DFT results

r²SCAN gives hexagonal BaZn$_{2}$In$_{9}$ (P6/mmm, hexagonal) an unscreened Drude plasma energy of 5.63 eV, a lowest plasmon energy of 10.58 eV, a −ε$_{1}$/ε$_{2}$ at 633 nm of 1.1, a total solar absorptance of an opaque surface of 20 %, a T$_{vis}$ of a 10 nm film of 13 % and a width of the hyperbolic frequency range of 0.00 eV.
r²SCAN predicts that monoclinic MgPtZn$_{11}$ (C2/m, monoclinic) has an unscreened Drude plasma energy of 6.16 eV, a smallest principal value of unscreened ħω_p of 5.73 eV, a lowest plasmon energy of 12.44 eV, a −ε$_{1}$/ε$_{2}$ at 633 nm of 0.78, a total solar absorptance of an opaque surface of 23 % and a T$_{vis}$ of a 10 nm film of 15 %.
r²SCAN gives tetragonal ScHfCuZn (P4mm, tetragonal) an unscreened Drude plasma energy of 3.54 eV, a smallest principal value of unscreened ħω_p of 3.37 eV, a lowest plasmon energy of 13.86 eV, a total solar absorptance of an opaque surface of 47 %, a T$_{vis}$ of a 10 nm film of 30 % and a width of the hyperbolic frequency range of 0.00 eV.
r²SCAN gives CaMnNiAs2 (I-4m2) an unscreened Drude plasma energy of 3.51 eV, a smallest principal value of unscreened ħω_p of 3.30 eV, a lowest plasmon energy of 16.40 eV, a total solar absorptance of an opaque surface of 53 %, a T$_{vis}$ of a 10 nm film of 40 % and a width of the hyperbolic frequency range of 0.00 eV.
r²SCAN gives tetragonal Sr$_{2}$Ni$_{4}$GeSb$_{3}$ (P-4m2, tetragonal) an unscreened Drude plasma energy of 4.34 eV, a smallest principal value of unscreened ħω_p of 3.20 eV, a lowest plasmon energy of 14.43 eV, a −ε$_{1}$/ε$_{2}$ at 633 nm of 0.40, a total solar absorptance of an opaque surface of 43 % and a T$_{vis}$ of a 10 nm film of 49 %.
r²SCAN gives tetragonal Ti$_{2}$RhPd (P4/mmm, tetragonal) an unscreened Drude plasma energy of 4.79 eV, a smallest principal value of unscreened ħω_p of 4.73 eV, a lowest plasmon energy of 11.47 eV, a −ε$_{1}$/ε$_{2}$ at 633 nm of 0.20, a total solar absorptance of an opaque surface of 39 % and a T$_{vis}$ of a 10 nm film of 26 %.
r²SCAN gives HfNiPdAl (P63mc) an unscreened Drude plasma energy of 4.52 eV, a smallest principal value of unscreened ħω_p of 3.55 eV, a lowest plasmon energy of 14.28 eV, a total solar absorptance of an opaque surface of 48 %, a T$_{vis}$ of a 10 nm film of 36 % and a width of the hyperbolic frequency range of 0.00 eV.
r²SCAN predicts that Pt2InGe (Pbcm) has an unscreened Drude plasma energy of 5.63 eV, a smallest principal value of unscreened ħω_p of 4.92 eV, a lowest plasmon energy of 13.53 eV, a −ε$_{1}$/ε$_{2}$ at 633 nm of 0.55 and a total solar absorptance of an opaque surface of 35 %.